[r2SCAN+U] rhombohedral CaFe2Ti2(PO4)6 (R3): ab-plane effective electron mass = 8.8 m0, conduction-band effective mass along c = 5.3 m0
[r2SCAN+U] triclinic Mn3OF5 (P1): separation of the two highest valence bands in the VBM spin channel = 0.07 eV
[RS-DDH] orthorhombic Cs2MgBrClI2 (Immm): theoretical band-gap energy = 5.59 eV
[r2SCANh] K2PdZn2Cl8 (C2/m): theoretical band-gap energy = 2.98 eV
[DFT (r2SCAN)] hexagonal Mg4RuPtGe2 (P-6m2), 99Ru Mössbauer parameters: Ru isomer shift relative to Ru metal = -0.33 mm/s, Ru Mössbauer quadrupole coupling constant e²qQ = -0.63 mm/s, V_zz(Ru) = -8.15 ×10²¹ V/m², ruthenium electric field gradient (EFG) asymmetry parameter = 0.00
[DFT (r2SCAN)] Ba2WO2N2 (C2/m): calculated density = 6.54 g cm⁻³, formation energy with respect to competing phases = 23 meV per atom, cohesion energy = 5.88 eV/atom
[DFT (r2SCAN)] tetragonal HfZn12 (I4/mmm): V/N = 14.5 Å³ per atom
[DFT (r2SCAN)] Ba5Ge3F (I4/mcm): abs. cross section per particle volume (small sphere in water, 400–700 nm) = 19 μm²/μm³, abs. cross section per particle volume (small sphere in water, 700–1350 nm) = 2.9 μm²/μm³
[DFT (r2SCAN)] In5Al (P4/mmm): bulk resistivity times mean free path along the axis where the product is largest = 9.06 ×10⁻¹⁶ Ω m²
[DFT (r2SCAN)] Ba2ScSbO6 (Fm-3m): avg. Bader charge (Ba) = 1.58 e, avg. Bader charge (Sc) = 2.11 e, avg. Bader charge (Sb) = 3.04 e, avg. Bader charge (O) = -1.38 e
[PET-OMat-S (machine-learned potential)] Ag4CuIn3 (P3m1), +1.6% biaxial strain in the (11-20) plane, other dimensions held: strain-induced change in total energy = 4.682 meV per atom, direction-averaged in-plane stress σ_ip (positive for tension) = 2.296 GPa
[DFT (r2SCAN)] cubic Gd4Ru6O19 (I23): logarithmic volume derivative of the magnetic moment = 0.04, incompressibility K = 133 GPa
[hybrid DFT (HSE06)] YBiO4 (I41/a): theoretical band-gap energy = 2.47 eV
[DFT (r2SCAN)] (101)-oriented tetragonal strontium iron molybdate surface (I4/m), terminated by O over SrO, O and Mo: work function φ = 3.59 eV
[DFT (r2SCAN)] orthorhombic Mn3B4 (Immm): average linear thermal expansion coefficient at 300 K = 7.3 ×10⁻⁶ K⁻¹, mean CLTE, 300 K to 1000 K = 9.3 ×10⁻⁶ K⁻¹, full-QHA average linear expansion coefficient α at 300 K = 7.5 ×10⁻⁶ K⁻¹, mean Gruneisen coefficient γ(300 K) = 1.41, thermal pressure coefficient γ_V at 300 K = 4.9 MPa/K, zero-point lattice expansion ΔV/V = 1.00 % of volume
[DFT (r2SCAN)] orthorhombic AuSn (Pnma): elastic modulus c11 = 121 GPa, elastic modulus c12 = 78.0 GPa, elastic modulus c13 = 67.1 GPa, elastic modulus c22 = 79.1 GPa, elastic modulus c23 = 57.7 GPa, elastic modulus c33 = 149 GPa
[DFT (r2SCAN)] hexagonal CaPt2Al (P63/mmc): spectral width of the hyperbolic regime = 0.00 eV, avg. Im ε_inter for λ from 800 to 2500 nm = 36
[DFT (r2SCAN)] RbIn(SeO3)2 (Pnma): average Bader volume of Rb = 27.2 Å³, average Bader volume of In = 11.6 Å³, average Bader volume of Se = 15.5 Å³, average Bader volume of O = 16.7 Å³
[hybrid DFT (HSE06)] LaSc3(BO3)4 (C2/c), (001) surface, ending in 2 O over Sc, from the bulk band edges: surface electron affinity = 1.47 eV
[DFT (r2SCAN)] monoclinic Ca2Rh2Sn (C2/c): ε_2^inter(0.5 eV) = 46, ε_2^inter(0.75 eV) = 36, ε_2^inter(1 eV) = 29, ε_2^inter(1.25 eV) = 24, ε_2^inter(1.5 eV) = 22, ε_2^inter(2 eV) = 19
[DFT (r2SCAN)] Ti6IrAu (Pm-3), (211) surface: surface energy γ = 2.10 J/m2
[r2SCAN+U] Ca0.625Y0.375VO3 (Pnma), disordered solid solution: ΔH_mix = -6.0 meV per atom, symmetric Margules parameter W = -0.129 eV per shared site, total spin moment per atom = 0.28 μB/atom, calculated density = 4.77 g cm⁻³, volume expansion relative to Vegard's rule = -0.1 %
[DFT (r2SCAN)] orthorhombic NaCd2GaF8 (Cmmm): V_zz(Na) = -2.00 ×10²¹ V/m², sodium electric field gradient (EFG) asymmetry parameter = 0.76, absolute value of the nuclear quadrupole coupling constant of sodium = 5.03 MHz, Na NQR frequency ν_NQR (highest line) = 2.75 MHz, V_zz(Cd) = -3.87 ×10²¹ V/m², cadmium electric field gradient (EFG) asymmetry parameter = 0.25
[r2SCAN+rVV10 with HSE06 band edges] KZnF3(110) grown on Ge(110), fit 2: hole barrier from KZnF3 into Ge = -4.71 eV, electron barrier from Ge into KZnF3 = 0.993 eV
[DFT (r2SCAN)] monoclinic LiSiS2 (P2/m): distance to the convex hull = 32 meV per atom, cohesion energy = 4.05 eV/atom, calculated density = 2.20 g cm⁻³
[r2SCAN+rVV10 shifted to the HSE06 gap] BaCu2Sb2Se6 (P-1): theoretical onset energy in excess of the band gap E_g = 0.12 eV, photon energy hν at the 10 per micron onset of direct absorption = 1.56 eV, α_direct at λ = 589 nm = 25 per μm, theoretical maximum power conversion efficiency of a 0.5 μm thick solar cell from direct absorption = 25.7 %
[r2SCAN+rVV10 with HSE06 band edges] cubic ordered Cd0.75Zn0.25Se (P-43m), Zn vacancy, defect formation energy minimized over growth conditions: formation energy with the Fermi level at midgap = 1.68 eV
[hybrid DFT (HSE06)] monoclinic In2GaAs2Sb (Pm), In-site Hf (site 1 of 4), 25% Hf-doped: theoretical largest energy gap near the Fermi level = 0.517 eV, theoretical electronic gap between occupied and empty levels = 0.000 eV
[r2SCAN+rVV10] monoclinic Zn2MnTa2O8 (C2/c): largest local moment = 4.15 μ_B, saturation magnetization = 0.00 T, energy change from FM to the most stable non-FM ordering = -9 meV per magnetic atom
[DFT (r2SCAN)] (210)-oriented FeB-type zirconium monosilicide surface, terminated by Si over Zr: work function φ = 4.13 eV
[r2SCAN and HSE06] Nd3MnGaS7 (P63): effective e_33 along the optimum direction = 1.61 C/m2, maximum longitudinal piezoelectric strain coefficient = 42.0 pC/N, largest shear piezoelectric strain coefficient = 44.1 pC/N, unsigned hydrostatic piezo coefficient d_h = 12.5 pC/N, longitudinal piezoelectric g constant maximised over direction = 177 mV m/N, largest electromechanical coupling k_t² = 17.8 %
[DFT (r2SCAN)] Zr3NiIr2Zn3 (P-62m): absolute value of the nuclear quadrupole coupling constant of nickel = 5.19 MHz, Ni NQR frequency ν_NQR (highest line) = 2.60 MHz, V_zz(Zn) = 0.93 ×10²¹ V/m², zinc electric field gradient (EFG) asymmetry parameter = 0.09, absolute value of the nuclear quadrupole coupling constant of zinc = 2.75 MHz, Zn NQR frequency ν_NQR (highest line) = 0.822 MHz